Crystal & Space group & Functional & Remark & Result \\
\hline
InS & I4/mmm & HSE06 with spin–orbit coupling & - & undoped thermopower S at 300 K with relaxation time inversely proportional to the DOS 216 μV/K; undoped thermopower S at 600 K with relaxation time inversely proportional to the DOS 52 μV/K; undoped thermopower S at 900 K with relaxation time inversely proportional to the DOS -17 μV/K \\
BiAs3S6 & P21/m & r2SCAN with spin–orbit coupling & The undoped crystal's own electrons and holes change the coefficient by 10 μV/K or more up to 10¹⁹ per cm³ at 900 K, and the second set's often at heavier doping and lower temperature too. Those values hang on the gap, and on giving electrons and holes the same relaxation time. r2SCAN usually makes a gap too narrow. HSE06 gives these bands a gap of 1.26 eV & undoped thermopower S at 600 K with relaxation time inversely proportional to the DOS -570 μV/K; undoped thermopower S at 900 K with relaxation time inversely proportional to the DOS -407 μV/K \\
SnAu$_2$BaS$_4$ & I222 & HSE06 with spin–orbit coupling & - & undoped thermopower S at 900 K with relaxation time inversely proportional to the DOS -265 μV/K \\
AsSeS & C2/m & HSE06 with spin–orbit coupling & - & undoped thermopower S at 600 K with relaxation time inversely proportional to the DOS -558 μV/K; undoped thermopower S at 900 K with relaxation time inversely proportional to the DOS -392 μV/K \\
AlCd$_2$AgTe$_4$ & I-42m & r2SCAN with spin–orbit coupling & - & undoped thermopower S at 900 K with relaxation time inversely proportional to the DOS -697 μV/K \\
Sr2Sb2O2Se3 & C2/m & r2SCAN with spin–orbit coupling & The undoped crystal's own electrons and holes change the coefficient by 10 μV/K or more up to 10¹⁸ per cm³ at 900 K, and the second set's often at heavier doping and lower temperature too. Those values hang on the gap, and on giving electrons and holes the same relaxation time. r2SCAN usually makes a gap too narrow. HSE06 gives these bands a gap of 1.12 eV & undoped thermopower S at 600 K with relaxation time inversely proportional to the DOS 343 μV/K; undoped thermopower S at 900 K with relaxation time inversely proportional to the DOS 271 μV/K \\
orthorhombic NiTiSi & Pnma & r2SCAN with spin–orbit coupling & The undoped crystal's own electrons and holes change the coefficient by 10 μV/K or more up to 10²¹ per cm³ at 300 K, up to 10²¹ at 600 K and up to 10²¹ at 900 K, and the second set's often at heavier doping and lower temperature too. Those values, of which some even have their sign reversed, hang on the overlap, and on giving electrons and holes the same relaxation time. HSE06 gives these bands no gap & undoped thermopower S at 300 K with relaxation time inversely proportional to the DOS -29 μV/K; undoped thermopower S at 600 K with relaxation time inversely proportional to the DOS -30 μV/K; undoped thermopower S at 900 K with relaxation time inversely proportional to the DOS -26 μV/K \\
AgAsS & Pnma & r2SCAN with spin–orbit coupling & The undoped crystal's own electrons and holes change the coefficient by 10 μV/K or more up to 10¹⁸ per cm³ at 300 K, up to 10¹⁹ at 600 K and up to 10²⁰ at 900 K, and the second set's often at heavier doping and lower temperature too. Those values, of which some even have their sign reversed, hang on the gap, and on giving electrons and holes the same relaxation time. r2SCAN usually makes a gap too narrow. HSE06 gives these bands a gap of 0.60 eV & undoped thermopower S at 300 K with relaxation time inversely proportional to the DOS 95 μV/K; undoped thermopower S at 600 K with relaxation time inversely proportional to the DOS 49 μV/K; undoped thermopower S at 900 K with relaxation time inversely proportional to the DOS 21 μV/K \\
Ag4SnP10 & R3m & HSE06 with spin–orbit coupling & - & undoped thermopower S at 300 K with relaxation time inversely proportional to the DOS -89 μV/K; undoped thermopower S at 600 K with relaxation time inversely proportional to the DOS -88 μV/K; undoped thermopower S at 900 K with relaxation time inversely proportional to the DOS -84 μV/K \\
WMo2Te4Se2 & P3m1 & HSE06 with spin–orbit coupling & - & undoped thermopower S at 600 K with relaxation time inversely proportional to the DOS -568 μV/K; undoped thermopower S at 900 K with relaxation time inversely proportional to the DOS -418 μV/K \\
NdKTe$_2$ & R-3m & r2SCAN with spin–orbit coupling & - & undoped thermopower S at 600 K with relaxation time inversely proportional to the DOS 629 μV/K; undoped thermopower S at 900 K with relaxation time inversely proportional to the DOS 339 μV/K \\
SnCdAsP & Cc & r2SCAN with spin–orbit coupling & The undoped crystal's own electrons and holes change the coefficient by 10 μV/K or more up to 10¹⁸ per cm³ at 600 K and up to 10¹⁹ at 900 K, and the second set's often at heavier doping and lower temperature too. Those values, of which some even have their sign reversed, hang on the gap, and on giving electrons and holes the same relaxation time. r2SCAN usually makes a gap too narrow. HSE06 gives these bands a gap of 0.74 eV & undoped thermopower S at 300 K with relaxation time inversely proportional to the DOS -629 μV/K; undoped thermopower S at 600 K with relaxation time inversely proportional to the DOS -298 μV/K; undoped thermopower S at 900 K with relaxation time inversely proportional to the DOS -187 μV/K \\